Calculated properties

CuRh2Pt (space group I4/mmm) | MACE-MPA-0 (machine-learned potential) | volume 14.0 Å³ per atom
TlSb (space group C2/m, No. 12) | r2SCAN+rVV10 | resistivity times mean free path along worst axis 39.4 ×10⁻¹⁶ Ω m²
Pb2VO2(SeO3)2Cl (space group P2_1, No. 4) | r2SCAN+rVV10 | energy of formation -1.51 eV per atom
NiSb3 (space group Im-3), (100) surface, ending in half a plane of Sb over Sb and Ni | DFT (r2SCAN) | tensile surface stress averaged over directions 0.9 N/m
KSrBe2(BO3)2F (space group P6_3/m, No. 176) | hybrid DFT (HSE06) | calculated band gap 6.74 eV
Sc2SiSe (space group Cmcm, No. 63) | DFT (r2SCAN) | net moment 0.00 μB per atom
B2 CsCl(3 2 1), terminated by half a plane of CsCl, with CsCl beneath | r2SCAN+rVV10 | filled surface states above valence top 0.16 eV | tensile surface stress averaged over directions 0.2 N/m
Ca2TaMoO6 (space group P2_1/c, No. 14) | r2SCAN+U | rms displacement at 298 K (Ca, a) 0.081 Å | rms displacement at 298 K (Ca, b) 0.078 Å | rms displacement at 298 K (Ca, c) 0.086 Å | rms displacement at 298 K (Ta, a) 0.054 Å | rms displacement at 298 K (Ta, b) 0.052 Å | rms displacement at 298 K (Ta, c) 0.054 Å